Computed values

formula & space group & theory & result \\
\hline
monoclinic Ge2 Rh1 Y2 & C2/m & r²SCAN & interband ε2 (0.5 eV) 39; interband ε2 (0.75 eV) 31; interband ε2 (1 eV) 26; interband ε2 (1.25 eV) 20; interband ε2 (1.5 eV) 17; interband ε2 (2 eV) 15 \\
Sc4InN3 & P63/mmc & r²SCAN & interband ε2 (3 eV) 6.0; interband ε2 (5 eV) 7.3 \\
tetragonal Ag3 Ga1 In4 La2 & P-4m2 & r²SCAN & interband ε2 (3 eV) 13; interband ε2 (5 eV) 5.5 \\
monoclinic Cu2 Ga2 Pt2 Zn1 & C2/m & r²SCAN & interband ε2 (3 eV) 9.9; interband ε2 (5 eV) 8.5 \\
TiV2Cr & P4/mmm & r²SCAN & interband ε2 (3 eV) 26; interband ε2 (5 eV) 7.8 \\
orthorhombic Ba1 Pd1 Sb1 Sn1 & Cmcm & r2SCAN+rVV10 & interband ε2 (0.5 eV) 40; interband ε2 (0.75 eV) 34; interband ε2 (1 eV) 31; interband ε2 (1.25 eV) 18; interband ε2 (1.5 eV) 16; interband ε2 (2 eV) 17 \\
hexagonal Ag1 B2 K1 Pt6 & P6/mmm & r²SCAN & interband ε2 (0.5 eV) 31; interband ε2 (0.75 eV) 19; interband ε2 (1 eV) 22; interband ε2 (1.25 eV) 35; interband ε2 (1.5 eV) 43; interband ε2 (2 eV) 15 \\
Ba2Pt4Zn3Sn & P-4m2 & r²SCAN & interband ε2 (0.5 eV) 51; interband ε2 (0.75 eV) 26; interband ε2 (1 eV) 25; interband ε2 (1.25 eV) 28; interband ε2 (1.5 eV) 28; interband ε2 (2 eV) 15 \\
monoclinic N4 Sc1 Ta1 Ti2 & P2/m & r²SCAN & interband ε2 (3 eV) 2.0; interband ε2 (5 eV) 5.1 \\
orthorhombic As1 Co1 Ti1 & Pnma & r²SCAN & interband ε2 (0.5 eV) 38; interband ε2 (0.75 eV) 38; interband ε2 (1 eV) 43; interband ε2 (1.25 eV) 39; interband ε2 (1.5 eV) 29; interband ε2 (2 eV) 22 \\
monoclinic Al7 Pd4 Sr3 & C2/m & r²SCAN & interband ε2 (3 eV) 8.6; interband ε2 (5 eV) 4.7 \\
Sr3Pd2As4 & C2/m & r²SCAN & interband ε2 (0.5 eV) 9.5; interband ε2 (0.75 eV) 3.9; interband ε2 (1 eV) 4.7; interband ε2 (1.25 eV) 5.2; interband ε2 (1.5 eV) 5.6; interband ε2 (2 eV) 14 \\
YAu4In & Cmmm & r²SCAN & interband ε2 (3 eV) 11; interband ε2 (5 eV) 5.7 \\
orthorhombic Ga1 Pd5 Y6 & Cmmm & r²SCAN & interband ε2 (3 eV) 6.2; interband ε2 (5 eV) 11 \\
Rh6Zn2B & Fm-3m & r²SCAN & interband ε2 (3 eV) 12; interband ε2 (5 eV) 4.1 \\
monoclinic Cs2 F1 Hg1 & C2/m & r2SCAN+rVV10 & interband ε2 (0.5 eV) 2.9; interband ε2 (0.75 eV) 3.7; interband ε2 (1 eV) 2.7; interband ε2 (1.25 eV) 3.2; interband ε2 (1.5 eV) 3.1; interband ε2 (2 eV) 2.0 \\